r²SCAN predicts that Ga2InBaGe (Imm2, #44) has an elastic stiffness C44 of 28.6 GPa, an elastic stiffness C55 of 41.4 GPa and an elastic stiffness C66 of 28.4 GPa.
r2SCAN+U gives Ag2Mn2FeP3O12 (C2, #5) an elastic stiffness C46 of -2.1 GPa.
r²SCAN predicts that Al8Cr4Ho (I4/mmm, #139) has an elastic stiffness C11 of 236 GPa, an elastic stiffness C12 of 29.6 GPa, an elastic stiffness C13 of 41.5 GPa, an elastic stiffness C33 of 190 GPa, an elastic stiffness C44 of 88.6 GPa and an elastic stiffness C66 of 75.2 GPa.
r²SCAN predicts that ZrAg4F10 (I4/m, #87) has an elastic stiffness C11 of 116 GPa, an elastic stiffness C12 of 76.3 GPa, an elastic stiffness C13 of 65.0 GPa, an elastic stiffness C33 of 136 GPa, an elastic stiffness C44 of 10.9 GPa and an elastic stiffness C66 of 18.4 GPa.
r²SCAN predicts that Ti2HfO (Cmmm, #65) has an elastic stiffness C44 of 86.0 GPa, an elastic stiffness C55 of 110 GPa and an elastic stiffness C66 of 103 GPa.
r²SCAN gives RuCa2P4 (Pbca, #61) an elastic stiffness C11 of 230 GPa, an elastic stiffness C12 of 40.1 GPa, an elastic stiffness C13 of 24.7 GPa, an elastic stiffness C22 of 217 GPa, an elastic stiffness C23 of 37.2 GPa and an elastic stiffness C33 of 167 GPa.
r²SCAN predicts that RuLa2Ca2 (P4/mmm, #123) has an elastic stiffness C11 of 68.4 GPa, an elastic stiffness C12 of 33.9 GPa, an elastic stiffness C13 of 18.8 GPa, an elastic stiffness C33 of 53.2 GPa, an elastic stiffness C44 of 13.2 GPa and an elastic stiffness C66 of 22.9 GPa.
r²SCAN predicts that Ta2Nb5W5 (C2/m) has an elastic stiffness C11 of 311 GPa, an elastic stiffness C12 of 182 GPa, an elastic stiffness C13 of 200 GPa, an elastic stiffness C22 of 360 GPa, an elastic stiffness C23 of 170 GPa and an elastic stiffness C33 of 299 GPa.
r²SCAN predicts that PdMgLa2O6 (P21/c, #14) has an elastic stiffness C44 of 80.1 GPa, an elastic stiffness C55 of 73.7 GPa, an elastic stiffness C66 of 90.3 GPa, an elastic stiffness C15 of -7.6 GPa, an elastic stiffness C25 of -4.5 GPa and an elastic stiffness C35 of 6.4 GPa.
r²SCAN gives Ir6YSi4 (P-6m2, #187) an elastic stiffness C11 of 423 GPa, an elastic stiffness C12 of 171 GPa, an elastic stiffness C13 of 189 GPa, an elastic stiffness C33 of 395 GPa and an elastic stiffness C44 of 113 GPa.
r2SCAN+U predicts that K2Co3(SO4)3(OH)2·2H2O (Cmc21, #36) has an elastic stiffness C11 of 68.9 GPa, an elastic stiffness C12 of 32.6 GPa, an elastic stiffness C13 of 30.1 GPa, an elastic stiffness C22 of 76.3 GPa, an elastic stiffness C23 of 32.7 GPa and an elastic stiffness C33 of 88.6 GPa.
r2SCAN+rVV10 gives Cu2BaSb2Se6 (P-1, #2) an elastic stiffness C24 of -5.8 GPa, an elastic stiffness C25 of 0.4 GPa, an elastic stiffness C26 of 7.4 GPa, an elastic stiffness C34 of -2.3 GPa, an elastic stiffness C35 of -5.8 GPa and an elastic stiffness C36 of 2.7 GPa.